Calculated properties

MgMnRh2 in P4/mmm / DFT (r2SCAN) / plasma frequency: 3.79 eV / rms electron group velocity at E_F: 3.70 ×10⁵ m/s / ρλ: 14.0 ×10⁻¹⁶ Ω m² / ω_p,min: 3.63 eV / maximum plasma frequency: 3.87 eV / ρ × λ (best axis): 13.9 ×10⁻¹⁶ Ω m²
monoclinic yttrium bismuth oxide YBiO₄ in P2/c, Mg dopant on an Y site / r2SCAN with HSE06 band edges (remark: further charges may be stable) / no. of unpaired e⁻ (charge +3): 0.00 / no. of unpaired e⁻ (charge +2): 1 / no. of unpaired e⁻ (charge -1): 0.00